First-principles data

[r2SCAN meta-GGA] AuSn (Au → Co substitution at 5 of 10 Au sites): volumetric change from elements to compound = -7.45 %, formation enthalpy = -0.1013 eV/atom, energy relative to competing phases = 0.027 eV/atom